La₂SnZn₂ (P4/mbm, #127)
functional: r2SCAN meta-GGA
interband imaginary permittivity ε″ at 3 eV: 11
interband imaginary permittivity ε″ at 5 eV: 6.4

Pt₈SnSr₃ (R3m, #160)
functional: r2SCAN meta-GGA
interband imaginary permittivity ε″ at 3 eV: 13
interband imaginary permittivity ε″ at 5 eV: 6.6

B₄Cr₂Nb (Immm, #71)
functional: r2SCAN meta-GGA
interband imaginary permittivity ε″ at 3 eV: 14
interband imaginary permittivity ε″ at 5 eV: 12

Fe₆GeIr (P4/mmm, #123)
functional: r2SCAN meta-GGA
interband imaginary permittivity ε″ at 0.5 eV: 74
interband imaginary permittivity ε″ at 0.75 eV: 59
interband imaginary permittivity ε″ at 1 eV: 43
interband imaginary permittivity ε″ at 1.25 eV: 38
interband imaginary permittivity ε″ at 1.5 eV: 28
interband imaginary permittivity ε″ at 2 eV: 21

CuPtW (P4/nmm, #129)
functional: r2SCAN meta-GGA
interband imaginary permittivity ε″ at 3 eV: 18
interband imaginary permittivity ε″ at 5 eV: 9.5

Sc6GeAs3S2 (C2/m)
functional: r2SCAN meta-GGA
interband imaginary permittivity ε″ at 0.5 eV: 12
interband imaginary permittivity ε″ at 0.75 eV: 7.4
interband imaginary permittivity ε″ at 1 eV: 9.3
interband imaginary permittivity ε″ at 1.25 eV: 9.6
interband imaginary permittivity ε″ at 1.5 eV: 10
interband imaginary permittivity ε″ at 2 eV: 10

As₂NbNiSr (I-4m2, #119)
functional: r2SCAN meta-GGA
interband imaginary permittivity ε″ at 3 eV: 9.5
interband imaginary permittivity ε″ at 5 eV: 9.9

YZr2Zn (P4mm)
functional: r2SCAN meta-GGA
interband imaginary permittivity ε″ at 0.5 eV: 72
interband imaginary permittivity ε″ at 0.75 eV: 50
interband imaginary permittivity ε″ at 1 eV: 40
interband imaginary permittivity ε″ at 1.25 eV: 32
interband imaginary permittivity ε″ at 1.5 eV: 28
interband imaginary permittivity ε″ at 2 eV: 17

Sc6AsP2Te3 (C2/m)
functional: r2SCAN meta-GGA
interband imaginary permittivity ε″ at 3 eV: 9.2
interband imaginary permittivity ε″ at 5 eV: 9.0

Bi₄Pd₂Pt (C2/m, #12)
functional: r2SCAN+rVV10
interband imaginary permittivity ε″ at 0.5 eV: 85
interband imaginary permittivity ε″ at 0.75 eV: 71
interband imaginary permittivity ε″ at 1 eV: 61
interband imaginary permittivity ε″ at 1.25 eV: 41
interband imaginary permittivity ε″ at 1.5 eV: 31
interband imaginary permittivity ε″ at 2 eV: 20

Au₂CaSc (P4/mmm, #123)
functional: r2SCAN meta-GGA
interband imaginary permittivity ε″ at 0.5 eV: 31
interband imaginary permittivity ε″ at 0.75 eV: 20
interband imaginary permittivity ε″ at 1 eV: 12
interband imaginary permittivity ε″ at 1.25 eV: 7.8
interband imaginary permittivity ε″ at 1.5 eV: 5.4
interband imaginary permittivity ε″ at 2 eV: 4.0

O₇SeY₃ (C222₁, #20)
functional: r2SCAN meta-GGA
interband imaginary permittivity ε″ at 3 eV: 0.97
interband imaginary permittivity ε″ at 5 eV: 1.5